DFT results

## hexagonal ScRhGa (space group P-62m, hexagonal)
DFT-r2SCAN results
conventional cell volume (Z = 3): 150.8 Å³
volume per atom: 16.76 Å³

## V9InSn2 (space group Cmcm)
DFT-PBEsol results
conventional cell volume: 714.7 Å³
number of formula units Z: 4

## tetragonal Ba3ZnP2Te (space group P4/mmm, tetragonal)
DFT (LDA) results
conventional cell volume: 235.7 Å³
number of formula units Z: 1

## triclinic Al2Sn3SiO11 (space group P1, triclinic)
HSE06+D3(BJ) results
conventional cell volume: 240.1 Å³
number of atoms in the cell: 17